ZrPtSn (F-43m), -1.5% uniaxial strain along [001]; DSH; computed bandgap energy: 0.99 eV
hexagonal HgP<sub>2</sub> (mercury phosphide) (P6<sub>3</sub>/mmc); optB88-vdW; computed bandgap energy: 0.54 eV